Calculated properties

Calculations on rhombohedral Al4C3 with DFT (PBEsol) yield a lowest optical phonon at the zone centre (negative if imaginary) of 167.6 cm⁻¹, a mean electronic relative permittivity of 8.105 and a long-wavelength refractive index (mean over directions) of 2.847. As measured, it has a refractive index of 2.7 (at 589 nm, single value). With DFT (PBEsol), we obtain for GaAl2P3 (I-4m2, No. 119) a lowest optical phonon at the zone centre (negative if imaginary) of 105.8 cm⁻¹, a mean lattice thermal conductivity at 300 K of 38.74 W/(m K), a lattice thermal conductivity across the c axis at 300 K of 43.27 W/(m K) and a mean lattice thermal conductivity at 300 K with a single isotope of each element of 39.53 W/(m K).